Simulation summary

Crystal; Symmetry; Functional; Remark; Result
Bi2SbTe4; Imma, #74; MACE-MPA-0 (machine-learned potential); -; "volume of the conventional unit cell 1004 Å³; number of formula units Z 4; volume per atom 35.85 Å³"
Pd6AuCu2Sn3; Pmmm, #47; GGA-PBEsol; -; volume of the conventional unit cell (Z = 1) 186.5 Å³
SrAu; Pm-3m, #221; GGA-PBEsol; -; "volume of the conventional unit cell 53.02 Å³; number of formula units Z 1; volume per atom 26.51 Å³"
CeOsIr; Imma, #74; r²SCAN; -; volume of the conventional unit cell (12 atoms) 218.9 Å³
PbSb2O6-type CaSb2O6; -; r²SCAN; -; "volume of the conventional unit cell 120.6 Å³; number of atoms in the cell 9"
La2Cu2In; Immm, #71; HSE; -; "volume of the conventional unit cell (10 atoms) 242.9 Å³; volume per atom 24.29 Å³"
InTe; P63/mmc, #194; r²SCAN; -; "volume of the conventional unit cell 300.9 Å³; number of formula units Z 4"
Cu4GaAl3; P4/mmm, #123; r²SCAN; -; "volume of the conventional unit cell 105.4 Å³; number of formula units Z 1; volume per atom 13.17 Å³"
SrCo(PO4)2; C2/m, #12; r2SCAN+U; -; volume of the conventional unit cell (24 atoms) 285.6 Å³
rock-salt CsH; -; r²SCAN; -; volume of the conventional unit cell (Z = 4) 259.3 Å³
Ce2Rh3Ge5; Ibam, #72; r²SCAN; -; volume of the conventional unit cell (Z = 4) 736.0 Å³
AlRu2B2; P4/mbm, #127; LDA; -; volume of the conventional unit cell (10 atoms) 100.3 Å³
Heusler TiNi2Ga; Fm-3m; LDA; -; "volume of the conventional unit cell 190.7 Å³; number of atoms in the cell 16"
Pb2Ge3SeTe4; Imm2, #44; GGA-PBEsol; -; "volume of the conventional unit cell 565.0 Å³; number of atoms in the cell 20"
TlCuZrN2; P-4m2, #115; GGA-PBEsol; -; volume of the conventional unit cell (5 atoms) 88.16 Å³
Li6MnFe8O16; P1, #1; r²SCAN; -; "volume of the conventional unit cell 359.0 Å³; number of formula units Z 1"
vacancy-ordered double perovskite Rb2HfI6; -; SevenNet-0 (machine-learned potential); -; volume of the conventional unit cell (Z = 4) 1648 Å³
Hf3Sn2O10; R-3m, #166; PET-OMat-S (machine-learned potential); -; volume of the conventional unit cell (hexagonal axes, Z = 3) 499.3 Å³
ZrMo2Se8; P-3m1, #164; PET-OMAD-S+D3(BJ) (machine-learned potential); doubtful: it relaxed to a cell whose proportions differ from the given one's by over 8%; "volume of the conventional unit cell (11 atoms) 282.9 Å³; volume per atom 25.72 Å³"
δ-Pd2Al3; P-3m1, #164; r2SCAN+rVV10; -; "volume of the conventional unit cell (5 atoms) 78.95 Å³; volume per atom 15.79 Å³"
GaAsSSe3; P1, #1; GGA-PBEsol; -; "volume of the conventional unit cell 151.2 Å³; number of formula units Z 1"
Na2PdH2; I4/mmm, #139; r²SCAN; -; "volume of the conventional unit cell (10 atoms) 141.1 Å³; volume per atom 14.11 Å³"
CdZn4Se5; I-4, #82; r2SCAN+rVV10; -; "volume of the conventional unit cell 470.0 Å³; number of atoms in the cell 20"
Ba4PBiSe; I4mm, #107; GGA-PBEsol; -; "volume of the conventional unit cell 586.1 Å³; number of formula units Z 2"